First-principles data

Formula & Symmetry & Method & Remark & Net moment per formula unit [μB] \\
\hline
V$_{2}$SSe$_{3}$ & #156 & HSE & another spin order may be lower & 2.00 \\
Mg$_{2}$SiSe$_{4}$ & #82 & HSEsol & - & 0.00 \\
CoNi$_{5}$Ga$_{2}$ & #55 & r²SCAN & - & 3.11 \\
Ac2BiO2 & Cmce & r²SCAN & - & 0.00 \\
BaAg2MnO6 & P-1 & r²SCAN & - & 0.00 \\
FeCoPd & #107 & AM05 & another spin order may be lower & 4.89 \\
LuYAc2S6 & P21/c & r²SCAN & - & 0.00 \\
CsCl-type AgCl & - & r²SCAN & - & 0.00 \\
CsNaZrI$_{6}$ & #149 & r2SCAN+rVV10 & - & 0.00 \\
BaNpO4 & Pbcm & HSE & - & 0.00 \\
BiSbCI$_{2}$ & #156 & r2SCAN+rVV10 & - & 0.00 \\
Cs$_{3}$GdCl$_{6}$ & #225 & PBE+U & another spin order may be lower & 7.0 \\